Simulation summary

We ran rev-vdW-DF2 on NbNi5 (F-43m, cubic) (under an applied pressure of 3 GPa) and found that its electronic DOS in a window of about ±0.2 eV centered on the Fermi energy is 0.754 states/eV per atom.
We ran r2SCAN on Zr2MgAl (Pmmm, orthorhombic) and found that its electronic DOS in a window of about ±0.2 eV centered on the Fermi energy is 0.766 states/eV per atom, its average Fermi velocity is 3.148 10⁵ m/s, its direction-averaged Drude plasma frequency is 3.578 eV and its direction-averaged resistivity scaling figure of merit (ρ_0λ) is 15.12 10⁻¹⁶ Ω m².
When EuGe2-type BaSi2 is calculated with OFR2, the electronic DOS in a window of about ±0.2 eV centered on the Fermi energy is 0.304 states/eV per atom and the average Fermi velocity is 5.414 10⁵ m/s.
When HfZrSbP (R3m) is calculated with PBEsol, the electronic DOS in a window of about ±0.2 eV centered on the Fermi energy is 0.123 states/eV per atom, the Hill-averaged shear modulus G_H is 75.46 GPa, the Hill-averaged Young's modulus is 188.9 GPa, the c11 is 197.6 GPa, the c12 is 70.56 GPa and the c13 is 100.2 GPa.
We ran r2SCAN on Cu3AuZn (C2/c) and found that its electronic DOS in a window of about ±0.2 eV centered on the Fermi energy is 0.284 states/eV per atom.
We ran N12 on Pd4InSn2Sb (Pmm2, orthorhombic) and found that its electronic DOS in a window of about ±0.2 eV centered on the Fermi energy is 0.392 states/eV per atom.
When alpha-Sn (Fd-3m) (-1.2% biaxial strain in the (001) plane) is calculated with HSE06, the electronic DOS in a window of about ±0.2 eV centered on the Fermi energy is 0.007 states/eV per atom, the elastic strain energy is 2.414 meV atom⁻¹ and the average in-plane stress (σ_xx + σ_yy)/2 (tensile > 0) is -0.895 GPa.
We ran PBEsol+SOC on CoNi2Cd (P4/mmm) and found that its electronic DOS in a window of about ±0.2 eV centered on the Fermi energy is 0.980 states/eV per atom, its largest atomic spin magnetic moment is 1.769 Bohr magnetons and its maximum magnitude of the site-projected orbital moment is 0.083 Bohr magnetons.
When Ta3Pt4Cu (Pmmm, orthorhombic) (in the unit cell of Ta3Ru4Cu) is calculated with PBEsol, the electronic DOS in a window of about ±0.2 eV centered on the Fermi energy is 0.682 states/eV per atom.
When TaZn7 (Fm-3m) (+3% uniaxial strain along [111], other dimensions held) is calculated with WC, the electronic DOS in a window of about ±0.2 eV centered on the Fermi energy is 0.306 states/eV per atom.
We ran r²SCAN-L on NbMo2CrN2 (P4mm, tetragonal) (+2% (001) biaxial strain) and found that its electronic DOS in a window of about ±0.2 eV centered on the Fermi energy is 0.418 states/eV per atom, its spin polarization near the Fermi level is 13.26 % and its largest atomic spin magnetic moment is 2.367 Bohr magnetons.
When Al5P4Sb (R3m) (+0.75% uniaxial strain along [0001]) is calculated with WC, the electronic DOS in a window of about ±0.2 eV centered on the Fermi energy is 0.045 states/eV per atom.
When the (100) MnPt2Cu6 surface (C2/m, monoclinic) (15.8 Å thick) is calculated with r2SCAN (remark: not the ground state), the electronic DOS in a window of about ±0.2 eV centered on the Fermi energy is 0.331 states/eV per atom, the spin polarization near the Fermi level is -12.06 % and the largest atomic spin magnetic moment is 3.993 Bohr magnetons.
When LaCuO (P4/nmm, tetragonal) (in the unit cell of LaAuO) is calculated with mBEEF, the electronic DOS in a window of about ±0.2 eV centered on the Fermi energy is 0.227 states/eV per atom.
We ran r2SCAN on TiS (P-6m2) (+2.4% biaxial strain in the (11-20) plane) and found that its electronic DOS in a window of about ±0.2 eV centered on the Fermi energy is 0.152 states/eV per atom, its average Fermi velocity is 2.399 10⁵ m/s, its elastic strain energy is 16.04 meV atom⁻¹ and its average in-plane stress (σ_xx + σ_yy)/2 (tensile > 0) is 7.353 GPa.
We ran MS-PBEl on MAX-phase Ti2GaC (-2.4% strain applied along the [0001] axis) and found that its electronic DOS in a window of about ±0.2 eV centered on the Fermi energy is 0.338 states/eV per atom, its elastic strain energy is 6.130 meV atom⁻¹ and its stress along the uniaxial loading direction (positive for tension) is -6.583 GPa.
We ran HSE06 on Ti3W5 (Im-3m) and found that its electronic DOS in a window of about ±0.2 eV centered on the Fermi energy is 1.047 states/eV per atom.
When the (100) surface of Hf2IrSi2 (P4/mbm) (12.4 Å film) is calculated with PBEsol, the electronic DOS in a window of about ±0.2 eV centered on the Fermi energy is 0.353 states/eV per atom.
When TiTaNiAu (P4mm, tetragonal) is calculated with LAK, the electronic DOS in a window of about ±0.2 eV centered on the Fermi energy is 0.470 states/eV per atom and the average Fermi velocity is 4.486 10⁵ m/s.
When rutile IrO2 ([100]–[001] shear strain: +3.38%) is calculated with HSE06, the electronic DOS in a window of about ±0.2 eV centered on the Fermi energy is 0.376 states/eV per atom, the elastic strain energy is 4.664 meV atom⁻¹ and the shearing stress is 4.270 GPa.
We ran TPSS on Zr3In2Ga (P4/mmm, tetragonal) (-2.25% strain applied along the [100] axis) and found that its electronic DOS in a window of about ±0.2 eV centered on the Fermi energy is 0.757 states/eV per atom.
When NiCu2Al (P4/mmm) (on the lattice of TiCu2Al) is calculated with LDA, the electronic DOS in a window of about ±0.2 eV centered on the Fermi energy is 0.450 states/eV per atom, the average Fermi velocity is 5.425 10⁵ m/s and the largest atomic spin magnetic moment is 0.000 Bohr magnetons.
We ran r2SCAN on HfReIr2Co2Al2 (P-4m2, tetragonal) and found that its electronic DOS in a window of about ±0.2 eV centered on the Fermi energy is 0.588 states/eV per atom, its spin polarization near the Fermi level is 16.03 % and its largest atomic spin magnetic moment is 0.992 Bohr magnetons.
We ran TM on ZrV2NiSi2 (R-3m, rhombohedral) and found that its electronic DOS in a window of about ±0.2 eV centered on the Fermi energy is 0.981 states/eV per atom.